Crystal	Symmetry	Functional	Result
AgSr	R-3m	HISS+SOC	cell volume V (hexagonal axes) 455.4 Å³; number of atoms in the cell 12
SnCuIrMg	F-43m	r²SCAN	cell volume V (Z = 4) 253.1 Å³
tausonite (TiSrO3)	-	PW91	cell volume V (5 atoms) 61.17 Å³; volume per atom 12.23 Å³
AlPd2Sr	Pmmn	r²SCAN	cell volume V (Z = 2) 177.3 Å³
ZrSc2SrO6	P-3m1	r²SCAN	cell volume V (Z = 1) 136.4 Å³
Sn2Ni3Sb2	C2/m	PW91	cell volume V (Z = 2) 265.8 Å³; volume per atom 18.99 Å³
B5PAs3Sb	R3m	GFN1-xTB (tight binding)	cell volume V (hexagonal axes, Z = 3) 404.9 Å³
ordered Ta1.5Nb0.5W	Cmmm	GGA-PBEsol	cell volume V 404.7 Å³; number of atoms in the cell 24; volume per atom 16.86 Å³